DFT results

Ti<sub>3</sub>Sn<sub>2</sub>V(PO<sub>4</sub>)<sub>6</sub> in R3, No. 146 by DFT-HSE06 -> theoretical least direct gap 1.65 eV, theoretical band gap with spin-orbit coupling 1.63 eV
Hf2N2S in Immm, S vacancy by r2SCAN with HSE06 band edges -> zero phonon line (hole capture at charge 0) 1.91 eV, relaxation energy (hole capture at charge 0) 0.48 eV, mean phonon energy (hole capture at charge 0) 40 meV, lower bound on the Huang Rhys factor (hole capture at charge 0) 11.9, classical barrier to nonradiative capture (hole capture at charge 0) 1.08 eV, emission peak if radiative (hole capture at charge 0) 1.44 eV
CsRbIn<sub>2</sub>Br<sub>8</sub> in I-4, No. 82 by r2SCAN+rVV10 shifted to the HSE06 gap -> refractive index at 589 nm (across c) 1.80, refractive index at 589 nm (along c) 1.79
Ca3Pt9SiB2 in P-3m1 by DFT-r2SCAN -> mean interband ε2 from 800 to 2500 nm 25
ZnGaPS in R3m by DFT-r2SCAN -> theoretical band gap 2.28 eV
GeSb<sub>2</sub>Te<sub>4</sub> in R3m, No. 160 by r2SCAN+rVV10 -> volume 31.1 Å³/atom
BaCo<sub>2</sub>Si<sub>2</sub>O<sub>7</sub> in C2/c, No. 15 by r2SCAN+U -> mean Bader basin volume (Ba) 24.6 Å³, mean Bader basin volume (Co) 10.7 Å³, mean Bader basin volume (Si) 2.8 Å³, mean Bader basin volume (O) 15.4 Å³
trirutile-type Bi<sub>2</sub>MgO<sub>6</sub>, n-type conduction by HSE06 with spin–orbit coupling -> Seebeck coefficient at 900 K (doping 1e+18 per cm³) -442 μV/K, Seebeck coefficient at 900 K (doping 1e+19 per cm³) -251 μV/K, Seebeck coefficient at 900 K (doping 1e+20 per cm³) -95 μV/K
Sc2IrZn in P4/mmm by DFT-r2SCAN -> interband ε2 (3 eV) 11, interband ε2 (5 eV) 12
CuSeO3 in P21/c by r2SCAN+rVV10 shifted to the HSE06 gap -> onset of direct absorption at 1 per μm 3.68 eV, theoretical onset above band gap 0.00 eV, onset of direct absorption at 10 per μm 3.71 eV, direct absorption at 589 nm 0.00 per μm, efficiency of an ideal solar cell 0.5 μm thick by direct absorption 0.6 %
HfTiCu2Si4 in P4mm by DFT-r2SCAN -> shear modulus 94.7 GPa, Young's modulus 232 GPa, Poisson ratio 0.23, density 6.75 g/cm³, hydrostatic bulk modulus 140 GPa, universal anisotropy index 0.48
2H-MoS2 in P63/mmc, vacancy of Mo next to a vacancy of Mo by DFT-HSE06 (remark: v_Mo–v_Mo(-1) can rearrange into a lower defect; v_Mo–v_Mo can rearrange into a lower defect; the host may rearrange around v_Mo–v_Mo(-1)) -> binding energy (positive if they attract) (v_Mo(-1) + v_Mo(0) → v_Mo–v_Mo(-1)) 2.72 eV
Ni<sub>3</sub>Cr<sub>2</sub>O<sub>8</sub> in C222<sub>1</sub>, No. 20 by r2SCAN+U -> hole mass (along c) 2.4 m_e, hole mass (along a) 5.1 m_e, hole mass (along b) 6.4 m_e
Ag3BeF5 in I4/mcm by r2SCAN with spin–orbit coupling -> valence spin splitting 0.00 meV, valence spin splitting coefficient α 0.00 eV Å, conduction spin splitting 0.00 meV, conduction spin splitting coefficient α 0.00 eV Å
Ag<sub>5</sub>(PO<sub>4</sub>)Se in P4/nmm, No. 129, hydrogen at an interstitial site by DD-RSH-CAM -> transition level above valence band (+1/0) 1.83 eV, transition level below conduction band (+1/0) 0.02 eV
SrAgScSe<sub>3</sub> in P2<sub>1</sub>/m, No. 11 by DFT-r2SCAN -> electron density of states mass 0.73 m_e, effective density of conduction states at 300 K 1.6e+19 per cm³, distance to the next conduction band 0.28 eV, hole mass 0.65 m_e, hole density of states mass 0.96 m_e, effective density of valence states at 300 K 2.4e+19 per cm³
Pm<sub>2</sub>Be<sub>2</sub>GeO<sub>7</sub> in P-42<sub>1</sub>m, No. 113 by DFT-r2SCAN -> electron mass (in the ab plane) 0.49 m_e, electron mass (along c) 0.67 m_e
Li<sub>5</sub>NbO<sub>5</sub> in C2/m, No. 12 by DFT-HSE06 -> theoretical least direct gap 4.77 eV, theoretical band gap with spin-orbit coupling 4.63 eV
LaFeGe<sub>3</sub> in I4mm, No. 107 by DFT-r2SCAN -> mean Bader charge (La) 1.52 e, mean Bader charge (Fe) -0.14 e, mean Bader charge (Ge) -0.46 e
Ag<sub>2</sub>ZrSiO<sub>5</sub> in Pnna, No. 52 by DFT-HSE06 -> theoretical band gap 2.64 eV
Ra4AmO5 in I4 by DFT-r2SCAN -> mean Bader charge (Ra) 1.47 e, mean Bader charge (Am) 1.55 e, mean Bader charge (O) -1.49 e
non-crystalline Al<sub>0.6</sub>Zr<sub>0.26</sub>Mg<sub>0.14</sub>O<sub>x</sub> by r2SCAN+rVV10 (remark: a learned potential made the glass) -> Cahill-Pohl minimum thermal conductivity at 300 K 1.3 W/(m K), Cahill-Pohl minimum thermal conductivity at high temperature 1.6 W/(m K), longitudinal speed of sound 7.00 km/s, transverse speed of sound 3.80 km/s
Li4RhHfO6 in C2 by DFT-r2SCAN -> hole mass (along b) 3.1 m_e, hole mass (at 9° from the normal to the bc plane) 4.4 m_e, hole mass (at 9° from c) 8.8 m_e
Hf3TaN in Pm-3m by DFT-r2SCAN -> bulk modulus 176 GPa
NbPt<sub>2</sub> in Immm, No. 71, uniaxially strained by +3% along [010], zero transverse strain by WC -> density of states within about 0.2 eV of the Fermi level 0.560 states/eV per atom, mean Fermi velocity 6.110 10⁵ m/s
Sn (100)/ZrO<sub>2</sub> (100) (polar orthorhombic hafnia structure) by r2SCAN+rVV10 (remark: this method failed a lab check: a work of adhesion's change between two substrates) -> work of separation 0.54 J/m², work of adhesion (at most twice the metal's surface energy) 0.54 J/m², contact angle 95 degrees
Mg<sub>2</sub>Ni<sub>3</sub>O<sub>8</sub> in C2/m, No. 12 by r2SCAN+U -> highest polar longitudinal frequency 727 cm-1
Zr2Ru5SiB2 in P4/mbm by DFT-r2SCAN -> interband ε2 (3 eV) 21, interband ε2 (5 eV) 13
CaYMg<sub>2</sub>Au<sub>4</sub> in P4/mmm, No. 123 by DFT-r2SCAN -> colour CIELAB (L*) 89, colour CIELAB (a*) -2, colour CIELAB (b*) 14, colour CIELAB (C*) 14
CrW3S8 in P-6m2 by r2SCAN+rVV10 -> mean on site force constant (Cr) 261 N/m, mean on site force constant (W) 450 N/m, mean on site force constant (S) 212 N/m
Ca<sub>2</sub>RuAuN in P4/mmm, No. 123 by DFT-r2SCAN -> absorption of a small sphere in water (400 to 700 nm) 34 μm²/μm³, absorption of a small sphere in water (700 to 1350 nm) 5.4 μm²/μm³
huntite-type HoAl<sub>3</sub>(BO<sub>3</sub>)<sub>4</sub>, antisite aluminum on the holmium sublattice by r2SCAN with HSE06 band edges -> emission width at 300 K (hole capture at charge -1) 0.88 eV